{"compound": "ilmenite-type CdSnO3", "system": "at 300 K", "method": "DFT-r2SCAN", "median MFP of heat-carrying phonons [nm]": 78, "κ-weighted median phonon speed [km/s]": 2.8, "median phonon scattering time for heat-carrying modes [ps]": 22}